{"compound": "ScAgSe2", "space_group": "I4_1/amd", "method": "PET-MAD-S 1.6 (machine-learned potential)", "unit cell volume [Å³]": 356.9, "number of atoms in the cell": 16}
{"compound": "PtTi", "space_group": "Cmcm", "method": "DFT-PBE", "unit cell volume (8 atoms) [Å³]": 128.7, "volume per atom [Å³]": 16.09}
{"compound": "NaCl-type LaAs", "method": "r2SCAN+rVV10", "unit cell volume (Z = 4) [Å³]": 235.6, "volume per atom [Å³]": 29.45}
{"compound": "ZrGeO4", "space_group": "Cmmm", "method": "SevenNet-0+D3(BJ) (machine-learned potential)", "unit cell volume (12 atoms) [Å³]": 135.9}
{"compound": "Zn2Cd2SeTe3", "space_group": "P-4m2", "method": "vdW-DF", "unit cell volume (8 atoms) [Å³]": 267.3, "volume per atom [Å³]": 33.42}
{"compound": "ScLaP2", "space_group": "R-3m", "method": "DFT-r2SCAN", "unit cell volume (hexagonal axes) [Å³]": 277.7, "number of atoms in the cell": 12}
{"compound": "Sn3Si5", "space_group": "R3m", "method": "GFN1-xTB (tight binding)", "unit cell volume (hexagonal axes) [Å³]": 618.5, "number of formula units Z": 3, "volume per atom [Å³]": 25.77}
{"compound": "In2Mg3Se6", "space_group": "R-3m", "method": "r2SCAN+rVV10", "unit cell volume (hexagonal axes) [Å³]": 810.5, "number of formula units Z": 3}
{"compound": "chalcopyrite TlCuSe2", "method": "DFT-PBEsol", "unit cell volume [Å³]": 402.0, "number of formula units Z": 4, "volume per atom [Å³]": 25.13}
{"compound": "InLiN", "space_group": "P-3m1", "method": "DFT-r2SCAN", "unit cell volume [Å³]": 79.44, "number of atoms in the cell": 6}
{"compound": "CuMg2", "space_group": "P6_3/mmc", "method": "MS1", "unit cell volume (Z = 2) [Å³]": 104.5}
{"compound": "AuPdSb4", "space_group": "P4/mmm", "method": "PET-OMat-S (machine-learned potential)", "unit cell volume (6 atoms) [Å³]": 153.5}